Computed values

Formula; Symmetry; Functional; Result
Mg2Ni2Al; C2/c, No. 15; r2SCAN; "interband part of Im ε(ω) at a photon energy of 0.5 eV 115; interband part of Im ε(ω) at a photon energy of 0.75 eV 64; interband part of Im ε(ω) at a photon energy of 1 eV 36; interband part of Im ε(ω) at a photon energy of 1.25 eV 28; interband part of Im ε(ω) at a photon energy of 1.5 eV 28; interband part of Im ε(ω) at a photon energy of 2 eV 17"
SrRu4Sn6; I-42m, No. 121; r2SCAN; "interband part of Im ε(ω) at a photon energy of 3 eV 19; interband part of Im ε(ω) at a photon energy of 5 eV 9.9"